Simulation summary

At the PBEsol level, Ca₂ZrRuO₆ (P4/mmm, tetragonal) (remark: another spin order may be lower) shows a net moment of 1.80 μB/formula unit.
According to BEEF-vdW, Ag₃Mn₃VS₈ (R3̄m, rhombohedral) has a net moment of 12.34 μB/formula unit.